First-principles data

compound	space group	theory	result
2H-SiGe	-	GFN1-xTB (tight binding)	conventional cell volume 92.63 Å³; number of formula units Z 2
AlWTa2	P4/mmm, #123	r2SCAN meta-GGA	unit-cell volume 67.25 Å³; number of atoms in the cell 4